| compound | symmetry | method | result |
|---|---|---|---|
| MgSn3PbSe5 | #8 | PET-MAD-S 1.6 (machine-learned potential) | unit cell volume 535.6 Å³; number of atoms in the cell 20; volume per atom 26.78 Å³ |
| Ti3NbC4 | #166 | SevenNet-0 (machine-learned potential) | unit cell volume (hexagonal axes) 252.4 Å³; number of formula units Z 3 |
| ScIn3O6 | #146 | SevenNet-l3i5 (machine-learned potential) | unit cell volume (hexagonal axes) 388.1 Å³; number of formula units Z 3; volume per atom 12.94 Å³ |
| SiGe4C | #156 | HISS | unit cell volume 109.8 Å³; number of formula units Z 1 |
| KLiS | #187 | PET-MAD-S 1.6+D3(BJ) (machine-learned potential) | unit cell volume 67.16 Å³; number of atoms in the cell 3; volume per atom 22.39 Å³ |
| Hg3AsPCl2 | #1 | HSE06+D3 | unit cell volume 200.9 Å³; number of formula units Z 1 |
| AcBeGe | #187 | r2SCAN meta-GGA | unit cell volume 68.40 Å³; number of atoms in the cell 3; volume per atom 22.80 Å³ |
| LiSmO2 | #14 | r2SCAN meta-GGA | unit cell volume (16 atoms) 188.8 Å³ |